Computed values

With DFT-PBEsol, we obtain for ordered Ga₀.₅Al₀.₅N (P4/mmm) a lowest optical phonon frequency at Γ (imaginary shown as negative) of 223.4 cm⁻¹, an isotropic average of the lattice thermal conductivity tensor at room temperature of 25.12 W m⁻¹ K⁻¹, a κ_L (⊥ c, 300 K) of 26.66 W m⁻¹ K⁻¹, a c-axis κ_lat at room temperature of 22.03 W m⁻¹ K⁻¹ and an average lattice thermal conductivity of the isotopically pure crystal at room temperature of 25.26 W m⁻¹ K⁻¹.